Calculated properties

When holes in cubic CaMgNiH₄ [P2₁3, No. 198] is calculated with HSE06 + SOC, the Seebeck coefficient α for a doping density of 1e+18/cm³ at 600 K is 785 μV K⁻¹, the Seebeck coefficient α for a doping density of 1e+19/cm³ at 600 K is 586 μV K⁻¹, the Seebeck coefficient α for a doping density of 1e+20/cm³ at 600 K is 388 μV K⁻¹ and the Seebeck coefficient α for a doping density of 1e+21/cm³ at 600 K is 190 μV K⁻¹.
When holes in orthorhombic SrMgF₄ [Cmc2₁, No. 36] is calculated with HSE06 + SOC (remark: The holes are so heavy that they may hop rather than move in bands, which the calculation assumes), the Seebeck coefficient α for a doping density of 1e+18/cm³ at 600 K is 858 μV K⁻¹, the Seebeck coefficient α for a doping density of 1e+19/cm³ at 600 K is 660 μV K⁻¹, the Seebeck coefficient α for a doping density of 1e+20/cm³ at 600 K is 461 μV K⁻¹ and the Seebeck coefficient α for a doping density of 1e+21/cm³ at 600 K is 263 μV K⁻¹.
We ran r²SCAN + SOC on holes in ZrP2S6 [P42/m] and found that its Seebeck coefficient α for a doping density of 1e+18/cm³ at 600 K is 686 μV K⁻¹, its Seebeck coefficient α for a doping density of 1e+19/cm³ at 600 K is 487 μV K⁻¹, its Seebeck coefficient α for a doping density of 1e+20/cm³ at 600 K is 289 μV K⁻¹ and its Seebeck coefficient α for a doping density of 1e+21/cm³ at 600 K is 100 μV K⁻¹.
We ran r²SCAN + SOC on holes in Na3SmBr6 [R-3] and found that its Seebeck coefficient α for a doping density of 1e+18/cm³ at 600 K is 742 μV K⁻¹, its Seebeck coefficient α for a doping density of 1e+19/cm³ at 600 K is 543 μV K⁻¹, its Seebeck coefficient α for a doping density of 1e+20/cm³ at 600 K is 346 μV K⁻¹ and its Seebeck coefficient α for a doping density of 1e+21/cm³ at 600 K is 153 μV K⁻¹.
When electrons in CoPS [Pbca] is calculated with r²SCAN + SOC (remark: The undoped crystal's own electrons and holes change the coefficient by 10 μV/K or more up to 10¹⁸ per cm³ at 900 K, and the second set's often at heavier doping and lower temperature too. Those values hang on the gap, and on giving electrons and holes the same relaxation time. r2SCAN usually makes a gap too narrow. HSE06 gives these bands a gap of 1.88 eV), the Seebeck coefficient α for a doping density of 1e+18/cm³ at 600 K is -746 μV K⁻¹, the Seebeck coefficient α for a doping density of 1e+19/cm³ at 600 K is -548 μV K⁻¹, the Seebeck coefficient α for a doping density of 1e+20/cm³ at 600 K is -354 μV K⁻¹ and the Seebeck coefficient α for a doping density of 1e+21/cm³ at 600 K is -183 μV K⁻¹.
When holes in LiInSi2O6 [C2/c] is calculated with HSE06 + SOC, the Seebeck coefficient α for a doping density of 1e+18/cm³ at 600 K is 794 μV K⁻¹, the Seebeck coefficient α for a doping density of 1e+19/cm³ at 600 K is 596 μV K⁻¹, the Seebeck coefficient α for a doping density of 1e+20/cm³ at 600 K is 398 μV K⁻¹ and the Seebeck coefficient α for a doping density of 1e+21/cm³ at 600 K is 202 μV K⁻¹.
When holes in orthorhombic RbLi₂(NH₂)₃ [Cmcm, No. 63] is calculated with r²SCAN + SOC, the Seebeck coefficient α for a doping density of 1e+18/cm³ at 600 K is 723 μV K⁻¹, the Seebeck coefficient α for a doping density of 1e+19/cm³ at 600 K is 524 μV K⁻¹, the Seebeck coefficient α for a doping density of 1e+20/cm³ at 600 K is 327 μV K⁻¹ and the Seebeck coefficient α for a doping density of 1e+21/cm³ at 600 K is 133 μV K⁻¹.
When electrons as charge carriers in monoclinic Sn₃O₄ [P2₁/c, No. 14] is calculated with HSE06 + SOC, the Seebeck coefficient α for a doping density of 1e+18/cm³ at 600 K is -577 μV K⁻¹, the Seebeck coefficient α for a doping density of 1e+19/cm³ at 600 K is -380 μV K⁻¹, the Seebeck coefficient α for a doping density of 1e+20/cm³ at 600 K is -189 μV K⁻¹ and the Seebeck coefficient α for a doping density of 1e+21/cm³ at 600 K is -50 μV K⁻¹.
When electrons as charge carriers in tetragonal Ag₂BeSnS₄ [I-42m, No. 121] is calculated with r²SCAN + SOC (remark: The undoped crystal's own electrons and holes change the coefficient by 10 μV/K or more up to 10¹⁸ per cm³ at 900 K, and the second set's often at heavier doping and lower temperature too. Those values hang on the gap, and on giving electrons and holes the same relaxation time. r2SCAN usually makes a gap too narrow. HSE06 gives these bands a gap of 1.45 eV), the Seebeck coefficient α for a doping density of 1e+18/cm³ at 600 K is -399 μV K⁻¹, the Seebeck coefficient α for a doping density of 1e+19/cm³ at 600 K is -213 μV K⁻¹ and the Seebeck coefficient α for a doping density of 1e+20/cm³ at 600 K is -95 μV K⁻¹.
When electrons as charge carriers in monoclinic Li₂Nb₄O₁₁ [C2/m, No. 12] is calculated with HSE06 + SOC, the Seebeck coefficient α for a doping density of 1e+18/cm³ at 600 K is -662 μV K⁻¹, the Seebeck coefficient α for a doping density of 1e+19/cm³ at 600 K is -464 μV K⁻¹, the Seebeck coefficient α for a doping density of 1e+20/cm³ at 600 K is -266 μV K⁻¹ and the Seebeck coefficient α for a doping density of 1e+21/cm³ at 600 K is -77 μV K⁻¹.
When electrons as charge carriers in monoclinic Mg₂Si₂AsP₃ [C2, No. 5] is calculated with HSE06 + SOC, the Seebeck coefficient α for a doping density of 1e+18/cm³ at 600 K is -450 μV K⁻¹, the Seebeck coefficient α for a doping density of 1e+19/cm³ at 600 K is -257 μV K⁻¹ and the Seebeck coefficient α for a doping density of 1e+20/cm³ at 600 K is -108 μV K⁻¹.
We ran HSE06 + SOC on holes in tetragonal MgCdZn₂O₄ [I-42m, No. 121] and found that its Seebeck coefficient α for a doping density of 1e+18/cm³ at 600 K is 760 μV K⁻¹, its Seebeck coefficient α for a doping density of 1e+19/cm³ at 600 K is 562 μV K⁻¹, its Seebeck coefficient α for a doping density of 1e+20/cm³ at 600 K is 368 μV K⁻¹ and its Seebeck coefficient α for a doping density of 1e+21/cm³ at 600 K is 195 μV K⁻¹.
When electrons in CaTi2O5 [C2] is calculated with HSE06 + SOC, the Seebeck coefficient α for a doping density of 1e+18/cm³ at 600 K is -615 μV K⁻¹, the Seebeck coefficient α for a doping density of 1e+19/cm³ at 600 K is -417 μV K⁻¹, the Seebeck coefficient α for a doping density of 1e+20/cm³ at 600 K is -226 μV K⁻¹ and the Seebeck coefficient α for a doping density of 1e+21/cm³ at 600 K is -78 μV K⁻¹.
When holes in orthorhombic Ca₃AsN is calculated with HSE06 + SOC, the Seebeck coefficient α for a doping density of 1e+18/cm³ at 600 K is 542 μV K⁻¹, the Seebeck coefficient α for a doping density of 1e+19/cm³ at 600 K is 348 μV K⁻¹, the Seebeck coefficient α for a doping density of 1e+20/cm³ at 600 K is 177 μV K⁻¹ and the Seebeck coefficient α for a doping density of 1e+21/cm³ at 600 K is 65 μV K⁻¹.
We ran HSE06 + SOC on holes in Cd4SeS3 [R3m] and found that its Seebeck coefficient α for a doping density of 1e+18/cm³ at 600 K is 533 μV K⁻¹, its Seebeck coefficient α for a doping density of 1e+19/cm³ at 600 K is 336 μV K⁻¹, its Seebeck coefficient α for a doping density of 1e+20/cm³ at 600 K is 156 μV K⁻¹ and its Seebeck coefficient α for a doping density of 1e+21/cm³ at 600 K is 65 μV K⁻¹.
We ran r²SCAN + SOC on holes in monoclinic Zn₂Ta₂O₇ [C2/c, No. 15] and found that its Seebeck coefficient α for a doping density of 1e+18/cm³ at 600 K is 783 μV K⁻¹, its Seebeck coefficient α for a doping density of 1e+19/cm³ at 600 K is 585 μV K⁻¹, its Seebeck coefficient α for a doping density of 1e+20/cm³ at 600 K is 387 μV K⁻¹ and its Seebeck coefficient α for a doping density of 1e+21/cm³ at 600 K is 198 μV K⁻¹.
We ran HSE06 + SOC on electrons as charge carriers in triclinic SrSb₂F₁₂ [P-1, No. 2] and found that its Seebeck coefficient α for a doping density of 1e+18/cm³ at 600 K is -544 μV K⁻¹, its Seebeck coefficient α for a doping density of 1e+19/cm³ at 600 K is -348 μV K⁻¹, its Seebeck coefficient α for a doping density of 1e+20/cm³ at 600 K is -164 μV K⁻¹ and its Seebeck coefficient α for a doping density of 1e+21/cm³ at 600 K is -41 μV K⁻¹.
When electrons as charge carriers in monoclinic Al₇BN₈ [Cm, No. 8] is calculated with HSE06 + SOC, the Seebeck coefficient α for a doping density of 1e+18/cm³ at 600 K is -493 μV K⁻¹, the Seebeck coefficient α for a doping density of 1e+19/cm³ at 600 K is -298 μV K⁻¹, the Seebeck coefficient α for a doping density of 1e+20/cm³ at 600 K is -127 μV K⁻¹ and the Seebeck coefficient α for a doping density of 1e+21/cm³ at 600 K is -49 μV K⁻¹.
We ran r²SCAN + SOC on electrons as charge carriers in monoclinic Sb₃AsTe₆ [P2₁/m, No. 11] (remark: The undoped crystal's own electrons and holes change the coefficient by 10 μV/K or more up to 10¹⁸ per cm³ at 300 K, up to 10¹⁹ at 600 K and up to 10²⁰ at 900 K, and the second set's often at heavier doping and lower temperature too. Those values hang on the gap, and on giving electrons and holes the same relaxation time. r2SCAN usually makes a gap too narrow. HSE06 gives these bands a gap of 0.28 eV) and found that its Seebeck coefficient α for a doping density of 1e+18/cm³ at 600 K is -109 μV K⁻¹, its Seebeck coefficient α for a doping density of 1e+19/cm³ at 600 K is -131 μV K⁻¹, its Seebeck coefficient α for a doping density of 1e+20/cm³ at 600 K is -116 μV K⁻¹ and its Seebeck coefficient α for a doping density of 1e+21/cm³ at 600 K is -40 μV K⁻¹.
We ran HSE06 + SOC on electrons as charge carriers in triclinic NbS₂Br₂ [P-1, No. 2] and found that its Seebeck coefficient α for a doping density of 1e+18/cm³ at 600 K is -676 μV K⁻¹, its Seebeck coefficient α for a doping density of 1e+19/cm³ at 600 K is -477 μV K⁻¹, its Seebeck coefficient α for a doping density of 1e+20/cm³ at 600 K is -280 μV K⁻¹ and its Seebeck coefficient α for a doping density of 1e+21/cm³ at 600 K is -98 μV K⁻¹.
We ran HSE06 + SOC on holes in tetragonal ScZrTaO₆ [P4₂nm, No. 102] and found that its Seebeck coefficient α for a doping density of 1e+18/cm³ at 600 K is 664 μV K⁻¹, its Seebeck coefficient α for a doping density of 1e+19/cm³ at 600 K is 466 μV K⁻¹, its Seebeck coefficient α for a doping density of 1e+20/cm³ at 600 K is 271 μV K⁻¹ and its Seebeck coefficient α for a doping density of 1e+21/cm³ at 600 K is 103 μV K⁻¹.
When holes in tetragonal Ag₂ZnSnTe₄ [I-4, No. 82] is calculated with r²SCAN + SOC (remark: The undoped crystal's own electrons and holes change the coefficient by 10 μV/K or more up to 10¹⁹ per cm³ at 600 K and up to 10¹⁹ at 900 K, and the second set's often at heavier doping and lower temperature too. Those values, of which some even have their sign reversed, hang on the gap, and on giving electrons and holes the same relaxation time. r2SCAN usually makes a gap too narrow. HSE06 gives these bands a gap of 0.69 eV), the Seebeck coefficient α for a doping density of 1e+18/cm³ at 600 K is 104 μV K⁻¹, the Seebeck coefficient α for a doping density of 1e+19/cm³ at 600 K is 326 μV K⁻¹, the Seebeck coefficient α for a doping density of 1e+20/cm³ at 600 K is 167 μV K⁻¹ and the Seebeck coefficient α for a doping density of 1e+21/cm³ at 600 K is 63 μV K⁻¹.
We ran r²SCAN + SOC on electrons as charge carriers in tetragonal ZnGaAlSe₄ [I-4, No. 82] and found that its Seebeck coefficient α for a doping density of 1e+18/cm³ at 600 K is -382 μV K⁻¹, its Seebeck coefficient α for a doping density of 1e+19/cm³ at 600 K is -197 μV K⁻¹ and its Seebeck coefficient α for a doping density of 1e+20/cm³ at 600 K is -92 μV K⁻¹.
We ran HSE06 + SOC on electrons as charge carriers in trigonal Sr₂Zn₂O₂TeSe [P3m1, No. 156] and found that its Seebeck coefficient α for a doping density of 1e+18/cm³ at 600 K is -415 μV K⁻¹, its Seebeck coefficient α for a doping density of 1e+19/cm³ at 600 K is -226 μV K⁻¹ and its Seebeck coefficient α for a doping density of 1e+20/cm³ at 600 K is -78 μV K⁻¹.